{"compound": "Hf3NiPd2Al3", "space_group": "P-62m", "method": "r2SCAN", "average Hf Bader charge [e]": 1.62, "average Ni Bader charge [e]": -3.12, "average Pd Bader charge [e]": -2.50, "average Al Bader charge [e]": 1.09}
{"compound": "FeMn₅", "space_group": "P4/mmm, #123", "method": "SevenNet-l3i5 (machine-learned potential)", "C44 [GPa]": 154.8, "VRH Poisson's ratio": 0.346, "speed of sound (longitudinal, polycrystalline) [km s⁻¹]": 6.638, "transverse sound velocity v_t of the polycrystalline aggregate [km s⁻¹]": 3.224, "Debye temperature Θ_D from the average sound velocity [K]": 490.0}